Computed values

NbK₃O₂S₂ in Fmm2 was studied in DFT (r2SCAN), where its conventional cell volume (32 atoms) equals 859.9 Å³ and its volume per atom equals 26.87 Å³. Within DFT-PBEsol, WO₃ in P2₁/c is found to have a conventional cell volume (16 atoms) of 215.6 Å³. Ga₃CuAs₂Se₂ in P4̄m2 was studied in DFT (r2SCAN), where its unit cell volume equals 178.4 Å³, its number of atoms in the cell equals 8 and its volume per atom equals 22.30 Å³. γ-Mg₂SiO₄ was studied in TPSS, where its cell volume (Z = 8) equals 532.5 Å³. Ni₂Co₂Ce₃LaN₂ in Fmmm was studied in DFT-PBEsol, where its unit cell volume equals 685.6 Å³ and its number of atoms in the cell equals 40. SbO₂F in C2/c was studied in DFT (r2SCAN), where its cell volume (16 atoms) equals 201.3 Å³. zinc-blende ZnS in F-43m was studied in PET-MAD-S 1.6 (machine-learned potential), where its unit cell volume equals 156.7 Å³ and its number of formula units Z equals 4. AgAl3 in P-6m2 was studied in DFT-PBE, where its unit cell volume (4 atoms) equals 67.37 Å³. Within DFT-PBEsol, LuLaO₃ in P3m1 is found to have a unit cell volume of 71.43 Å³ and a number of atoms in the cell of 5. CaCdPH in R-3m was studied in hybrid DFT (HSE06), where its conventional cell volume (hexagonal axes, Z = 6) equals 455.2 Å³. Within MACE-MPA-0 (machine-learned potential), Zn₃CuTe₄ in P4̄3m is found to have a conventional cell volume (8 atoms) of 234.3 Å³. orthorhombic FeYbO₃ in Pnma was studied in MACE-MPA-0 (machine-learned potential), where its cell volume (Z = 4) equals 218.7 Å³. Within DFT (r2SCAN), Ta₄CaSrSi₈O₂₈ in P1 is found to have a unit cell volume of 593.9 Å³, a number of formula units Z of 1 and a volume per atom of 14.14 Å³. AlGa₂Mn₃ in P2/m was studied in DFT-PBEsol, where its unit-cell volume (Z = 1) equals 76.45 Å³. Zn₃Au₃Zr₂ in R3m was studied in DFT (r2SCAN), where its unit cell volume (hexagonal axes, 24 atoms) equals 417.1 Å³. Zn₂Zr₄O in P1̄ was studied in DFT-PBEsol, where its cell volume equals 119.4 Å³ and its number of atoms in the cell equals 7. Within PET-OMat-S (machine-learned potential), infinite-layer FeCaO₂ in P4/mmm is found to have a cell volume V (Z = 1) of 49.81 Å³. Ti₂AlLiO₆ in Pmm2 was studied in DFT-PBEsol, where its unit cell volume (10 atoms) equals 130.7 Å³. Within DFT (r2SCAN), YKO₂ in R3̄m is found to have a volume of the conventional unit cell (hexagonal axes, Z = 3) of 192.1 Å³. Within DFT (r2SCAN), Sn₂HgBeAs₄ in I4̄ is found to have a cell volume V of 402.6 Å³ and a number of formula units Z of 2. Within r2SCAN+rVV10, AgBa₂O₂Cl₂ in I4/mmm is found to have a unit-cell volume (14 atoms) of 294.6 Å³. Nb₂O₅ in C2 was studied in DFT (r2SCAN), where its unit cell volume (14 atoms) equals 159.0 Å³. Li₃Te₂ in C2 was studied in DFT (r2SCAN), where its unit cell volume (Z = 16) equals 1966 Å³. Within DFT (r2SCAN), MnFe14Ga in Cmmm is found to have a unit-cell volume of 382.7 Å³ and a number of formula units Z of 2.